When hexagonal InSc3 is calculated with rVV10, the magnetic moment is 1.3 μB per formula unit. When NiCu (space group P4/nmm) is calculated with DFT-PBEsol (remark: doubtful), the magnetic moment is 0.37 μB/formula unit. When rhombohedral Cs2Pd2Ag intermetallic (space group R-3m) is calculated with r2SCAN+rVV10 (remark: the magnetic order is undecided), the total magnetic moment per formula unit is 0.2 μB. When tetragonal uranium cobalt phosphide (UCoP2) (space group P4/nmm) is calculated with DFT-HSE06, the net magnetic moment is 3.0 μB per formula unit. We ran DFT-r2SCAN on orthorhombic Mo8Eu4KCs3O32 (space group F222) (remark: the magnetic order is undecided) and found that its net magnetic moment per f.u. is 24.0 μ_B. We ran r2SCAN+U on KCrV3O5 (space group Pm) and found that its total spin moment is 0.00 μB per formula unit. We ran r2SCAN+rVV10 on monoclinic RaPTe3 (space group P21/c) and found that its net magnetic moment per f.u. is 0.00 μ_B. When ZnBe2N2 (space group C2/m) is calculated with r2SCANh, the net magnetic moment per f.u. is 0.00 μ_B. We ran DFT-r2SCAN on hexagonal GdHg3 intermetallic (space group P63/mmc) and found that its total spin moment is 0.00 μB per formula unit. We ran DFT-r2SCAN on RbCdInBi2 (space group Cmme) and found that its net moment is 0.00 μB/formula unit. When CaThGa4 (space group P6/mmm) is calculated with DFT-PBEsol, the net magnetic moment is 0.00 μB per formula unit. We ran DFT-r2SCAN on hexagonal TiCoAl intermetallic (space group P63/mmc) and found that its magnetic moment per formula unit is 0.00 μB. When monoclinic silver gallium iodide (AgGaI4) (space group P21/c) is calculated with r2SCAN+rVV10, the total magnetic moment is 0.00 μB/formula unit. We ran DFT-PBEsol on cubic manganese nickel silicide (MnNi2Si) (space group Fm-3m) and found that its total magnetic moment per formula unit is 3.66 μB. When Cu5Sn (space group C2/m) is calculated with DFT-r2SCAN, the net magnetic moment is 0.00 μB per formula unit. When orthorhombic manganese gallium germanide (MnGaGe) (space group Fmmm) is calculated with HSE12s (remark: another spin order may be lower), the net magnetic moment per f.u. is 4.19 μ_B. When monoclinic strontium yttrium tungsten oxide (Sr2YWO6) (space group P21/c) is calculated with r2SCAN+U, the net magnetic moment is 1.0 μB/formula unit. We ran r2SCAN+U on Cd2Pd3O8 (space group C2/m) and found that its total magnetic moment per formula unit is 0.00 μB. We ran DFT-HSE06 on Co4Pd (space group R-3m) (remark: doubtful: the cells may be in different spin or electronic states, so their differences needn't come from the stated change) and found that its magnetic moment is 8.26 μB per formula unit. We ran OFR2 on Co5Ni3Pt2 (space group Amm2) (remark: another spin order may be lower) and found that its magnetic moment per formula unit is 11.50 μB. When 1T-LiTiS2 (space group P-3m1) is calculated with DFT-r2SCAN (remark: the magnetic order is undecided), the magnetic moment per formula unit is 0.89 μB. We ran r2SCAN+U+rVV10 on Mn(OH)Br (space group P63mc) and found that its net magnetic moment per f.u. is 0.00 μ_B. We ran DFT-r2SCAN on RbAgZrTeS2 (space group P21/m) and found that its net magnetic moment per f.u. is 0.00 μ_B. When orthorhombic titanium(III) oxybromide (TiOBr) (space group Pmmn) is calculated with rev-vdW-DF2, the net magnetic moment is 0.00 μB per formula unit.